Calculated properties

- Ni2ZnGa2 (P-3m1): r2SCAN meta-GGA elastic modulus c11 220 GPa, elastic modulus c12 99.5 GPa, elastic modulus c13 81.1 GPa, elastic modulus c33 307 GPa, elastic modulus c44 60.7 GPa, elastic modulus c14 -12.1 GPa